First-principles data

## rhombohedral As2Sb2S3Te3 [R-3m, rhombohedral]
r²SCAN+D3(BJ) results
unit cell volume (hexagonal axes): 766.9 Å³
number of formula units Z: 3
volume per atom: 25.56 Å³

## hexagonal VMoN2 [P-6m2, hexagonal]
PET-OMAD-S (machine-learned potential) results
unit cell volume (8 atoms): 72.87 Å³

## Cd2Zn3S4Te [R3m]
r²SCAN results
unit cell volume (hexagonal axes): 703.2 Å³
number of atoms in the cell: 30

## InOBr [Pmmn]
PET-OMAD-S+D3(BJ) (machine-learned potential) results
unit cell volume (Z = 2): 122.1 Å³

## monoclinic AgSbS3 [C2/m, monoclinic]
AM05 results
unit cell volume: 479.6 Å³
number of formula units Z: 4
volume per atom: 23.98 Å³

## Li [Fm-3m]
PET-MAD-S 1.6 (machine-learned potential) results
unit cell volume (4 atoms): 83.83 Å³
volume per atom: 20.96 Å³

## FeNi3Si2 [P-3m1]
MACE-MPA-0 (machine-learned potential) results
unit cell volume (6 atoms): 65.39 Å³

## CsHO [Cmc21]
r²SCAN+D3(BJ)+SOC results
unit cell volume (12 atoms): 217.5 Å³